First-principles data

With r2SCAN+rVV10, we obtain for non-crystalline Si₀.₈₆₉B₀.₁₃₁:H (16 at.% H, 2.262 g/cm3) (remark: a learned potential made the glass; this method failed its lab check; its conductivities tend to be low) a vibrational thermal conductivity at 600 K in the Allen–Feldman model of 0.723 W/mK.

With r2SCAN+rVV10, we obtain for non-crystalline germanium-tellurium-sulfur (15 at.% Ge, 50 at.% Te and 35 at.% S) (remark: a learned potential made the glass; the alloy has partly unmixed; this method failed its lab check; its conductivities tend to be low) a vibrational thermal conductivity at 600 K in the Allen–Feldman model of 0.145 W/mK.

With r2SCAN+rVV10, we obtain for non-crystalline Hf₂₆.₁Al₈.₇O₆₅.₂ (remark: a learned potential made the glass; this method failed its lab check; its conductivities tend to be low) a vibrational thermal conductivity at 600 K in the Allen–Feldman model of 0.998 W/mK.

With r2SCAN+rVV10, we obtain for amorphous H32N31B22Si15 at 1.967 g/cm³ (remark: a learned potential made the glass; this method failed its lab check; its conductivities tend to be low) a vibrational thermal conductivity at 600 K in the Allen–Feldman model of 1.00 W/mK.

With r2SCAN+rVV10, we obtain for non-crystalline SiB₂.₇₉₂N₀.₃₇₅ (2.292 g/cm3) (remark: a learned potential made the glass; this method failed its lab check; its conductivities tend to be low) a vibrational thermal conductivity at 600 K in the Allen–Feldman model of 1.18 W/mK.

With r2SCAN+rVV10, we obtain for non-crystalline germanium-silicon-antimony-tellurium (24 at.% Ge, 16 at.% Si, 15 at.% Sb and 45 at.% Te) (remark: a learned potential made the glass; this method failed its lab check; its conductivities tend to be low) a vibrational thermal conductivity at 600 K in the Allen–Feldman model of 0.146 W/mK.

With r2SCAN+rVV10, we obtain for non-crystalline Zr₂₃.₅Ta₆.₈Lu₂.₃O₆₇.₄ (remark: a learned potential made the glass; this method failed its lab check; its conductivities tend to be low) a vibrational thermal conductivity at 100 K in the Allen–Feldman model of 0.440 W/mK, a vibrational thermal conductivity at 150 K in the Allen–Feldman model of 0.622 W/mK, a vibrational thermal conductivity at 200 K in the Allen–Feldman model of 0.755 W/mK, a vibrational thermal conductivity at 250 K in the Allen–Feldman model of 0.849 W/mK, a vibrational thermal conductivity at 400 K in the Allen–Feldman model of 0.999 W/mK and a vibrational thermal conductivity at 500 K in the Allen–Feldman model of 1.05 W/mK.

With r2SCAN+rVV10, we obtain for non-crystalline La₁₈.₈Si₁₀.₆Ta₆O₆₄.₅ (remark: a learned potential made the glass; this method failed its lab check; its conductivities tend to be low) a vibrational thermal conductivity at 100 K in the Allen–Feldman model of 0.347 W/mK, a vibrational thermal conductivity at 150 K in the Allen–Feldman model of 0.452 W/mK, a vibrational thermal conductivity at 200 K in the Allen–Feldman model of 0.525 W/mK, a vibrational thermal conductivity at 250 K in the Allen–Feldman model of 0.576 W/mK, a vibrational thermal conductivity at 400 K in the Allen–Feldman model of 0.657 W/mK and a vibrational thermal conductivity at 500 K in the Allen–Feldman model of 0.683 W/mK.

With r2SCAN+rVV10, we obtain for non-crystalline arsenic-tellurium (27 at.% As and 73 at.% Te) (remark: a learned potential made the glass; this method failed its lab check; its conductivities tend to be low) a vibrational thermal conductivity at 100 K in the Allen–Feldman model of 0.123 W/mK, a vibrational thermal conductivity at 150 K in the Allen–Feldman model of 0.127 W/mK, a vibrational thermal conductivity at 200 K in the Allen–Feldman model of 0.129 W/mK, a vibrational thermal conductivity at 250 K in the Allen–Feldman model of 0.130 W/mK, a vibrational thermal conductivity at 400 K in the Allen–Feldman model of 0.130 W/mK and a vibrational thermal conductivity at 500 K in the Allen–Feldman model of 0.131 W/mK.

With r2SCAN+rVV10, we obtain for amorphous As40Ge18Se42 (remark: a learned potential made the glass; this method failed its lab check; its conductivities tend to be low) a vibrational thermal conductivity at 600 K in the Allen–Feldman model of 0.160 W/mK.

Calculations on non-crystalline germanium-arsenic-tellurium-selenium (26 at.% Ge, 28 at.% As, 18 at.% Te and 28 at.% Se) with r2SCAN+rVV10 (remark: a learned potential made the glass; this method failed its lab check; its conductivities tend to be low) yield a vibrational thermal conductivity at 600 K in the Allen–Feldman model of 0.148 W/mK.

Calculations on non-crystalline Zr₁₈.₇Nb₁₂.₅O₆₈.₈ with r2SCAN+rVV10 (remark: a learned potential made the glass; this method failed its lab check; its conductivities tend to be low) yield a vibrational thermal conductivity at 600 K in the Allen–Feldman model of 1.13 W/mK.

Calculations on non-crystalline germanium-tellurium-selenium (13 at.% Ge, 36 at.% Te and 51 at.% Se) with r2SCAN+rVV10 (remark: a learned potential made the glass; this method failed its lab check; its conductivities tend to be low) yield a vibrational thermal conductivity at 100 K in the Allen–Feldman model of 0.117 W/mK, a vibrational thermal conductivity at 150 K in the Allen–Feldman model of 0.121 W/mK, a vibrational thermal conductivity at 200 K in the Allen–Feldman model of 0.122 W/mK, a vibrational thermal conductivity at 250 K in the Allen–Feldman model of 0.123 W/mK, a vibrational thermal conductivity at 400 K in the Allen–Feldman model of 0.124 W/mK and a vibrational thermal conductivity at 500 K in the Allen–Feldman model of 0.124 W/mK.

With r2SCAN+rVV10, we obtain for non-crystalline ZTO (Sn:Zn = 56:44) (remark: a learned potential made the glass; this method failed its lab check; its conductivities tend to be low) a vibrational thermal conductivity at 100 K in the Allen–Feldman model of 0.455 W/mK, a vibrational thermal conductivity at 150 K in the Allen–Feldman model of 0.603 W/mK, a vibrational thermal conductivity at 200 K in the Allen–Feldman model of 0.705 W/mK, a vibrational thermal conductivity at 250 K in the Allen–Feldman model of 0.776 W/mK, a vibrational thermal conductivity at 400 K in the Allen–Feldman model of 0.885 W/mK and a vibrational thermal conductivity at 500 K in the Allen–Feldman model of 0.918 W/mK.

With r2SCAN+rVV10, we obtain for amorphous As32Ge30Te38 (remark: a learned potential made the glass; this method failed its lab check; its conductivities tend to be low) a vibrational thermal conductivity at 100 K in the Allen–Feldman model of 0.144 W/mK, a vibrational thermal conductivity at 150 K in the Allen–Feldman model of 0.151 W/mK, a vibrational thermal conductivity at 200 K in the Allen–Feldman model of 0.154 W/mK, a vibrational thermal conductivity at 250 K in the Allen–Feldman model of 0.156 W/mK, a vibrational thermal conductivity at 400 K in the Allen–Feldman model of 0.158 W/mK and a vibrational thermal conductivity at 500 K in the Allen–Feldman model of 0.158 W/mK.

With r2SCAN+rVV10, we obtain for non-crystalline Hf₂₇.₉Si₁₀.₃O₃₂.₁N₂₉.₆ (remark: a learned potential made the glass; this method failed its lab check; its conductivities tend to be low) a vibrational thermal conductivity at 100 K in the Allen–Feldman model of 0.356 W/mK, a vibrational thermal conductivity at 150 K in the Allen–Feldman model of 0.488 W/mK, a vibrational thermal conductivity at 200 K in the Allen–Feldman model of 0.594 W/mK, a vibrational thermal conductivity at 250 K in the Allen–Feldman model of 0.675 W/mK, a vibrational thermal conductivity at 400 K in the Allen–Feldman model of 0.817 W/mK and a vibrational thermal conductivity at 500 K in the Allen–Feldman model of 0.863 W/mK.

With r2SCAN+rVV10, we obtain for amorphous Ga26S74 (remark: a learned potential made the glass; this method failed its lab check; its conductivities tend to be low) a vibrational thermal conductivity at 100 K in the Allen–Feldman model of 0.165 W/mK, a vibrational thermal conductivity at 150 K in the Allen–Feldman model of 0.183 W/mK, a vibrational thermal conductivity at 200 K in the Allen–Feldman model of 0.191 W/mK, a vibrational thermal conductivity at 250 K in the Allen–Feldman model of 0.196 W/mK, a vibrational thermal conductivity at 400 K in the Allen–Feldman model of 0.202 W/mK and a vibrational thermal conductivity at 500 K in the Allen–Feldman model of 0.203 W/mK.

With r2SCAN+rVV10, we obtain for non-crystalline Si₂₂.₁Ge₉.₅Na₃.₅O₆₄.₉ (remark: a learned potential made the glass; this method failed its lab check; its conductivities tend to be low) a vibrational thermal conductivity at 600 K in the Allen–Feldman model of 0.847 W/mK.

With r2SCAN+rVV10, we obtain for non-crystalline Bi₂₀La₂₀O₆₀ (remark: a learned potential made the glass; this method failed its lab check; its conductivities tend to be low) a vibrational thermal conductivity at 100 K in the Allen–Feldman model of 0.319 W/mK, a vibrational thermal conductivity at 150 K in the Allen–Feldman model of 0.412 W/mK, a vibrational thermal conductivity at 200 K in the Allen–Feldman model of 0.474 W/mK, a vibrational thermal conductivity at 250 K in the Allen–Feldman model of 0.516 W/mK, a vibrational thermal conductivity at 400 K in the Allen–Feldman model of 0.576 W/mK and a vibrational thermal conductivity at 500 K in the Allen–Feldman model of 0.593 W/mK.

Calculations on non-crystalline In₁₈.₂Ge₁₀.₉Si₇.₃O₆₃.₆ with r2SCAN+rVV10 (remark: a learned potential made the glass; this method failed its lab check; its conductivities tend to be low) yield a vibrational thermal conductivity at 600 K in the Allen–Feldman model of 0.711 W/mK.

With r2SCAN+rVV10, we obtain for non-crystalline In₂₀.₅Al₉.₅W₄.₆Zn₃.₄O₆₂ (remark: a learned potential made the glass; this method failed its lab check; its conductivities tend to be low) a vibrational thermal conductivity at 100 K in the Allen–Feldman model of 0.384 W/mK, a vibrational thermal conductivity at 150 K in the Allen–Feldman model of 0.506 W/mK, a vibrational thermal conductivity at 200 K in the Allen–Feldman model of 0.593 W/mK, a vibrational thermal conductivity at 250 K in the Allen–Feldman model of 0.656 W/mK, a vibrational thermal conductivity at 400 K in the Allen–Feldman model of 0.757 W/mK and a vibrational thermal conductivity at 500 K in the Allen–Feldman model of 0.789 W/mK.

Calculations on non-crystalline Hf₃₂.₈Lu₄.₇Al₂O₃₀.₃N₃₀.₃ with r2SCAN+rVV10 (remark: a learned potential made the glass; this method failed its lab check; its conductivities tend to be low) yield a vibrational thermal conductivity at 100 K in the Allen–Feldman model of 0.399 W/mK, a vibrational thermal conductivity at 150 K in the Allen–Feldman model of 0.535 W/mK, a vibrational thermal conductivity at 200 K in the Allen–Feldman model of 0.642 W/mK, a vibrational thermal conductivity at 250 K in the Allen–Feldman model of 0.722 W/mK, a vibrational thermal conductivity at 400 K in the Allen–Feldman model of 0.854 W/mK and a vibrational thermal conductivity at 500 K in the Allen–Feldman model of 0.896 W/mK.